r2SCAN run on La2MgCu3 in P-3m1, no. 164 finished: formation energy = -0.10 eV per atom
r²SCAN with HSE06 band edges run on Ca2CuZn2P3 in P63/mmc, no. 194, point defect Al_Zn, defect formation energy minimized over growth conditions finished: E_form at the VBM (q = +1) = 0.13 eV, E_form at the VBM (q = 0) = 0.99 eV
SOGGA run on CdZn5SSe5 in P3m1, no. 156, point defect In_Zn (site 1 of 5), sublattice concentration 1/15 (remark: doubtful: the moment doesn't fit the electron count, so bands are partly filled on this k-mesh) finished: calculated maximum gap around the Fermi energy = 0.884 eV, calculated HOMO-LUMO energy gap ΔE_HL = 0.000 eV
r²SCAN+SOC run on MnAlCl6 in C2, no. 5 finished: magnetocrystalline anisotropy constant = 0.016 MJ/m³, magnetic anisotropy ΔE = 0.018 meV per magnetic atom, spin contribution to the magnetization = 0.26 T
r²SCAN+rVV10 with HSE06 band edges run on Pmc21 InGaN2(110) [wurtzite (10-10)] on I4/mmm Bi2O2Se(112) finished: VBO (InGaN2 − Bi2O2Se) = -0.115 eV, CBO (InGaN2 − Bi2O2Se) = 0.531 eV
r2SCAN run on Ta3Co4Ge4 in Immm, no. 71 finished: Θ_D (elastic) = 415.1 K
r2SCAN run on LaNb2O6 in C2/m finished: formation energy = -3.14 eV per atom
r²SCAN+SOC run on Cd2Fe3Si in R-3m, no. 166 finished: calculated VBM–CBM gap = 0.00 eV
r2SCAN run on barium disilicide in P4332, no. 212 (remark: may be too low, without LO-TO splitting) finished: max. phonon frequency = 358 cm^-1
r²SCAN+U+rVV10 shifted to the HSE06 gap run on CuFeBr4 in C2221, no. 20 finished: calculated absorption threshold measured from the band-gap energy = 0.02 eV, direct optical absorption onset E_onset at 10 μm⁻¹ = 2.03 eV, direct absorption coefficient at 589 nm = 28 per μm, theoretical maximum power conversion efficiency of a 0.5 μm thick solar cell from direct absorption = 21.2 %
r2SCAN run on Ta6Al7, slab cut parallel to the (10-11) plane, ~13 Å thick finished: work function = 4.00 eV
r²SCAN+rVV10 with HSE06 band edges run on TiO2 (101) [I41/amd] covered by rock-salt LiI (110) finished: VBO (LiI − TiO2) = 2.44 eV, CBO (LiI − TiO2) = 3.81 eV